First-principles data

Compound	Space group	Theory	E_CBM − E_pin for n-type doping [eV]	p-type Fermi-level pinning energy above the valence-band maximum [eV]
ScRbO2	R-3m	the study of doping limits (r²SCAN+rVV10, against HSE06's band edges)	1.606	0.39